DFT results

compound  method  cell volume V (Z = 4) [Å³]
tetragonal Mg2TiO4  r²SCAN+rVV10  297.9